Computed values

non-crystalline Ge3Se7 / a learned potential / density: 3.898 g/cc / atomic density: 30.459 atoms/nm³ / average CN: 2.604
non-crystalline Bi–Te–O (20.2 at.% Bi, 16.5 at.% Te and 63.3 at.% O) / r²SCAN+rVV10 (remark: a learned potential made the glass) / density: 7.26 g/cc
Cr6CsGe5Te18 (space group P-3m1, No. 164) / r²SCAN+rVV10 / density: 5.14 g/cc / E_compound − E_competing phases: 57 meV atom⁻¹ / E_coh: 3.27 eV/atom / N(E_F): 0.22 per eV per atom
FeCd4OTe4 (space group I-4, No. 82) / r²SCAN / density: 5.891 g/cc / average nearest-neighbor distance: 2.423 angstrom / cell parameter a: 9.701 angstrom / cell length c: 6.182 angstrom / average distance from Te to its 4 nearest neighbors: 2.793 angstrom
non-crystalline In–Zn–O (29.4 at.% In, 13.2 at.% Zn and 57.4 at.% O) / r²SCAN+rVV10 (remark: a learned potential made the glass) / density: 6.63 g/cc
SrAuPtSi2 (space group I-4m2) / r²SCAN / density: 9.312 g/cc / average nearest-neighbor distance: 2.660 angstrom / cell parameter a: 4.377 angstrom / cell length c: 9.976 angstrom / mean Pt-site bond distance (CN = 4): 2.526 angstrom
Gd3NiAl3Ge2 (space group P-62m) / GGA-PBEsol / density: 7.288 g/cc / average nearest-neighbor distance: 2.701 angstrom / cell parameter a: 6.916 angstrom / cell length c: 4.162 angstrom / mean Gd-site bond distance (CN = 11): 3.090 angstrom
WSc3N5 (space group C2/c, No. 15) / r²SCAN / density: 6.11 g/cc / E_coh: 6.38 eV/atom
non-crystalline Si–Ca–Zr–O–N (26.8 at.% Si, 10.7 at.% Ca, 3.7 at.% Zr, 32.9 at.% O and 25.9 at.% N) / r²SCAN+rVV10 (remark: a learned potential made the glass) / density: 3.096 g/cc / elastic modulus (E): 126 GPa / mean cation coordination number: 4.76 / mean bond distance: 2.002 angstrom / formation energy per atom (E_form): -2.29 eV/atom
CoNbGe (space group F-43m, No. 216) / r²SCAN / density: 8.18 g/cc / E_compound − E_competing phases: -186 meV atom⁻¹ / E_coh: 5.51 eV/atom
NbNa2Se3 (space group P6_3/mcm, No. 193) / r²SCAN+rVV10 / density: 4.57 g/cc / E_compound − E_competing phases: 82 meV atom⁻¹ / E_coh: 3.95 eV/atom
Ir3MoHf4 (space group I4/mmm, No. 139) / r²SCAN / density: 16.60 g/cc / E_compound − E_competing phases: 3 meV atom⁻¹ / E_coh: 7.47 eV/atom / N(E_F): 0.34 per eV per atom
Au3PdBa2Ge4 (space group P-4m2, No. 115) / r²SCAN / density: 9.37 g/cc
LiMgCr(PO4)2 (space group Cm) / r²SCAN+U / density: 3.47 g/cc / E_compound − E_competing phases: 16 meV atom⁻¹
WC-type RuB / r²SCAN / density: 9.24 g/cc / E_compound − E_competing phases: -58 meV atom⁻¹ / E_coh: 6.60 eV/atom / N(E_F): 0.25 per eV per atom
Pd3K2Te4 (space group Fmmm, No. 69) / HSE / density: 5.391 g/cc / average nearest-neighbor distance: 2.888 angstrom / cell parameter a: 6.706 angstrom / b-axis lattice constant: 11.89 angstrom / cell length c: 14.03 angstrom / average distance from Pd to its 4 nearest neighbors: 2.621 angstrom